Computed values

Compound & Space group & Case & Functional & Result \\
\hline
YCo$_{2}$Ga & R$\bar{3}$m & - & r²SCAN & Fermi-level DOS projected onto Y 4d orbitals (per eV per Y atom) 0.52; Fermi-level DOS projected onto Co 3d orbitals (per eV per Co atom) 0.52; Fermi-level DOS projected onto Ga 4s orbitals (per eV per Ga atom) 0.015; Fermi-level DOS projected onto Ga 4p orbitals (per eV per Ga atom) 0.28 \\
Cu$_{2}$HgZrSe$_{2}$Te$_{2}$ & Fmm2 & -1% biaxial strain in the (100) plane & MS0 & V/N 27 Å³ per atom \\
CeNiB$_{4}$ & I4/mmm & - & r²SCAN & imaginary part of the interband dielectric function at 3 eV 11; imaginary part of the interband dielectric function at 5 eV 7.4 \\
ScGaO3 & C2/c & - & GW (G₀W₀@r2SCAN) & calculated band gap 5.9 eV \\
C13H10CuN2O6 & P-1 & - & r2SCAN+rVV10 & net magnetic moment μ 0.0 Bohr magnetons per atom \\
SeO2 & Pna21 & (210) surface & r2SCAN+rVV10 & E$_{surf}$ 0.4 J/m^2 \\
FeN$_{4}$ & C2/m & - & r²SCAN & formation energy 0.4 eV/atom \\
La$_{3}$Pd$_{2}$B$_{2}$N$_{3}$ & I4/mmm & - & r²SCAN & Fermi-level DOS projected onto La 5d orbitals (per eV per La atom) 0.53; Fermi-level DOS projected onto La 4f orbitals (per eV per La atom) 0.078; Fermi-level DOS projected onto Pd 4d orbitals (per eV per Pd atom) 0.23; Fermi-level DOS projected onto B 2p orbitals (per eV per B atom) 0.39; Fermi-level DOS projected onto N 2p orbitals (per eV per N atom) 0.11 \\